Calculated properties

Formula & Space group & Case & Functional & Remark & Result \\
\hline
cubic Al$_{12}$AuSc$_{4}$ & Im$\bar{3}$m & - & r2SCAN & - & scandium electric field gradient (V$_{zz}$) 3.09 ×10²¹ V/m²; quadrupole asymmetry parameter for scandium 0.00; magnitude of the Sc quadrupole coupling constant 16.4 MHz; highest-frequency Sc NQR line 3.52 MHz; gold electric field gradient (V$_{zz}$) 0.00 ×10²¹ V/m² \\
rhombohedral CuFe$_{2}$Rh$_{3}$S$_{8}$ & R3m & 600 K & r2SCAN & - & 50% quantile of the κ$_{L}$-weighted phonon frequency distribution 49 cm-1; 90% quantile of the κ$_{L}$-weighted phonon frequency distribution 97 cm-1 \\
hexagonal Hf$_{5}$Ge$_{3}$(10$\bar{1}$0)/cubic YNiSb(110) interface & - & - & r²SCAN+rVV10 & - & shortest nearest-neighbor distance across the interface 2.57 Å; interface dipole 0.231 eV \\
orthorhombic InMgPt$_{2}$ & Pmm2 & - & r2SCAN & - & magnitude of the In quadrupole coupling constant 107 MHz; highest-frequency In NQR line 17.8 MHz \\
L10 IrMn & P4/mmm & - & r2SCAN & - & largest local moment 3.42 Bohr magnetons; magnetisation μ$_{0M}$ 0.00 T; magnitude of the spin polarization at the Fermi level 0.00 %; E(lowest non-FM order) − E(FM) -184 meV per magnetic atom \\
Nb2VAlB8 & P6/mmm & - & r2SCAN & - & average interband ε₂ between 800 and 2500 nm 32 \\
monoclinic Br$_{3}$NbSe & P2/c & - & HSE06 + SOC & - & Seebeck coefficient along the most conductive principal axis at 900 K without doping -604 μV/K; zero-doping Seebeck coefficient at 900 K in the second most conductive principal direction 440 μV/K \\
rhombohedral I$_{6}$Na$_{2}$NpRb & R3 & - & r²SCAN+rVV10 & - & local magnetic moment on Np 3.86 Bohr magnetons \\
P4/nmm SrHBr(001) on Pbcm CaNb2O4(100) & - & - & r²SCAN+rVV10 & - & work of separation W$_{sep}$ 0.33 J m⁻²; shortest nearest-neighbor distance across the interface 2.80 Å; interface dipole -0.20 eV \\
trigonal Cl$_{6}$LiMnPb & P$\bar{3}$1c & - & r²SCAN+U & - & magnetisation μ$_{0M}$ 0.21 T; spin polarization of the density of states at the Fermi level 100 % \\
monoclinic Al$_{3}$GaMg & P2$_{1}$/m & - & r2SCAN & - & width of the hyperbolic frequency range 0.00 eV; average interband ε₂ between 800 and 2500 nm 92 \\
4H-SiC–La$_{0.6}$Si$_{0.4}$O$_{1.7}$ interface & - & - & dielectric-dependent PBE0 & a learned potential made the glass & theoretical forbidden gap width of the dielectric 6.510 eV \\
tetragonal Hg$_{2}$In$_{3}$Na$_{3}$Te$_{8}$ & P$\bar{4}$ & - & LDA & - & hole eff. mass (directional harmonic avg.) 0.213 m_0 \\
CaYIn2Te4 & P2/m & - & r²SCAN+rVV10 & - & average interband ε₂ between 800 and 2500 nm 3.7 \\
cubic scandium carbonate (Sc$_{2}$(CO$_{3}$)$_{3}$) & I2$_{1}$3 & holes & r²SCAN + SOC & The holes are so heavy that they may hop rather than move in bands, which the calculation assumes & Seebeck coefficient S at T = 600 K and doping concentration 1e+18 cm⁻³ 853 μV/K; Seebeck coefficient S at T = 600 K and doping concentration 1e+19 cm⁻³ 655 μV/K; Seebeck coefficient S at T = 600 K and doping concentration 1e+20 cm⁻³ 456 μV/K; Seebeck coefficient S at T = 600 K and doping concentration 1e+21 cm⁻³ 255 μV/K \\
tetragonal AgInMg$_{2}$O$_{4}$ & I$\bar{4}$2m & - & SevenNet-0+D3(BJ) (machine-learned potential) & - & single-crystal elastic constant C44 30.29 GPa; Poisson's ratio from the Hill-averaged bulk and shear moduli 0.395; v$_{L}$ (polycrystal) 5.192 km/s; transverse sound velocity v$_{t}$ of the polycrystalline aggregate 2.161 km/s; Debye temperature from elastic wave velocities 301.6 K \\
Na2GeTeO6 & P-31c & - & r2SCAN & - & E$_{hull}$ 0.0 meV per atom; cohesive energy per atom 4.22 eV atom⁻¹; ρ 4.75 g/cm3; formation energy with SOC -1.678 eV atom⁻¹ \\
trigonal ordered Ge$_{0.25}$Si$_{0.75}$O$_{2}$ & P3$_{2}$21 & Cl dopant on an O site (ClO), growth environment most conducive to this defect, lattice site 6c (0.06, 0.85, 0.56) & r²SCAN with HSE06 band edges & - & defect formation enthalpy with the Fermi energy at midgap 2.13 eV \\
Ba2B2O5 & P-1 & - & r2SCAN & - & E$_{hull}$ 9 meV per atom; cohesive energy per atom 6.38 eV atom⁻¹; ρ 4.40 g/cm3 \\
rhombohedral Au$_{6}$SnZn$_{8}$ & R$\bar{3}$ & - & r2SCAN & - & formation energy per atom -0.2 eV atom⁻¹ \\
monoclinic AgHfKSeTe$_{2}$ & P2$_{1}$/m & F dopant on a Se site (FSe) & r²SCAN+rVV10 with HSE06 band edges & - & (+1/0) CTL above the VBM 0.59 eV; (+1/0) CTL below the CBM 0.03 eV \\
monoclinic Cd$_{2}$CsK$_{3}$Sn$_{2}$ & Pm & - & r2SCAN & - & average Bader charge of Cs 0.64 e; average Bader charge of K 0.74 e; average Bader charge of Cd -0.30 e; average Bader charge of Sn -1.13 e \\
tetragonal Ag$_{2}$CaS$_{4}$Sn & I$\bar{4}$2m & - & r²SCAN+rVV10 & - & slope of ω(P) for the highest-energy phonon 9.7 cm-1/GPa; −d ln ω$_{max}$/d ln V 1.17; lowest mode Grüneisen constant from 50 cm-1 upwards -1.0; bulk modulus B 42 GPa \\
NaLi3O2 & P-4m2 & - & PBEsol & - & frequency of the lowest Γ-point optical mode (negative values denote imaginary frequencies) 95.59 cm-1; mean electronic dielectric constant ε$_{∞}$ 3.003; zero-frequency electronic refractive index (directional average) 1.733; optical anisotropy Δn (n$_{e}$ − n$_{o}$) 0.003 \\